[r²SCAN with HSE06 band edges] MgCa₂BaSi₂O₈ (No. 147), silicon-site vacancy, Δμ at the growth limit of lowest defect ΔHf: charge-state -3 formation energy (EF at the VB maximum) = 14.01 eV, charge-state -4 formation energy (EF at the VB maximum) = 17.50 eV
[r²SCAN with spin–orbit coupling] ordered Hg₀.₅Zn₀.₅Te (No. 122), n-type carriers (remark: The undoped crystal's own electrons and holes change the coefficient by 10 μV/K or more up to 10¹⁸ per cm³ at 900 K, and the second set's often at heavier doping and lower temperature too. Those values hang on the gap, and on giving electrons and holes the same relaxation time. r2SCAN usually makes a gap too narrow. HSE06 gives these bands a gap of 0.79 eV): Seebeck coefficient at 600 K and a carrier concentration of 1e+18 cm⁻³ = -206 μV/K, Seebeck coefficient at 600 K and a carrier concentration of 1e+19 cm⁻³ = -84 μV/K
[GW (G₀W₀@HSE06)] Pt₈ReO₃₂PS₆ (No. 81), start: HSE06: calculated E_gap = 2.44 eV
[MACE-MPA-0 (machine-learned potential)] Mg₃Y₂La intermetallic (No. 123) (remark: without LO-TO splitting): maximum zone-center phonon frequency (no LO-TO splitting) = 206 cm^-1
[r²SCAN+rVV10 with HSE06 band edges] Ia-3d Y3Al5O12(110) on Cmme Pb2OClF(001): valence band step from Pb₂OClF to Y₃Al₅O₁₂ = 0.00 eV, conduction band step from Pb₂OClF to Y₃Al₅O₁₂ = 2.91 eV
[r²SCAN+rVV10 with HSE06 band edges] Ba₃SiO₅(112) (I4/mcm) grown on Gd₂O₃(110) (Ia3̄) (remark: 4f levels left out): valence band step from Gd₂O₃ to Ba₃SiO₅ = 1.08 eV, conduction band step from Gd₂O₃ to Ba₃SiO₅ = 0.62 eV
[r²SCAN+rVV10 with HSE06 band edges] AlAgTeSe (No. 24), aluminum-site vacancy, Δμ at the growth limit of lowest defect ΔHf: midgap formation energy = 1.84 eV
[Boltzmann equation in r²SCAN] SnRbGe₂As₃ (No. 62), temperature: 300: Tr(κL)/3 at 300 K from DFT (r2SCAN) and the Boltzmann transport equation = 1.61 W m⁻¹ K⁻¹, smallest eigenvalue of the κL tensor at 300 K (r2SCAN-BTE) = 0.33 W m⁻¹ K⁻¹, ratio of largest to smallest principal lattice thermal conductivity at 300 K from the phonon Boltzmann equation at the r²SCAN level = 11.67, ⟨Γ/ω⟩ (phonon BTE, r2SCAN, 300 K) = 1.29 %, fractional contribution of intermode tunnelling to κph at T = 300 K from the phonon Boltzmann equation in r2SCAN = 4.56 %
[DFT (r2SCAN)] Mg₈In₃Bi₂ intermetallic (No. 65): Im ε_inter at ħω = 3 eV = 16, Im ε_inter at ħω = 5 eV = 3.0
[DFT (r2SCAN)] V₂Mo intermetallic (No. 164), (213̄0)-oriented surface: surface energy per unit area = 3.02 J/m²
[DFT (r2SCAN)] rhodium zinc germanide (Rh₄Zn₅Ge) (No. 12): principal component of the electric field gradient at the germanium site = 9.16 ×10²¹ V/m², electric field gradient asymmetry η at the germanium nucleus = 0.50, Ge NQCC (absolute value) = 43.4 MHz, highest pure quadrupole resonance frequency of germanium = 7.09 MHz
[r²SCAN+rVV10 shifted to the HSE06 gap] NpPrO₂I₂ (No. 99) (remark: 4f levels left out): direct absorption onset at α = 1 μm⁻¹ = 3.15 eV, calculated absorption threshold measured from the band-gap energy = 0.15 eV, direct absorption onset at α = 10 μm⁻¹ = 4.00 eV, direct-transition absorption coefficient α(589 nm) = 0.00 per μm, ideal solar cell efficiency for a 0.5 μm thick absorber with direct absorption only = 2.8 %
[TM] Ga4NP2As (Pmm2): calculated min. direct gap = 0.354 eV
[DFT (r2SCAN)] K2Ag4S3 (C2/m): effective mass of holes in the b direction = 0.18 m0, hole effective mass along the c axis = 1.4 m0, mh* normal to the bc plane = 5.1 m0
[r²SCAN+rVV10] P4/nmm LaOBr(001) on Fm-3m NiSi2(110) (remark: an idealized interface; this method failed its lab check): inverse interface capacitance (electronic response only) = 8.8 m²/F, interface contribution to EOT (frozen ions) = 3.0 angstrom
[DFT (r2SCAN)] YSc₃Ni₈ intermetallic (No. 156): avg. Bader vol. (Y) = 14.1 Å3, avg. Bader vol. (Sc) = 10.9 Å3, avg. Bader vol. (Ni) = 15.0 Å3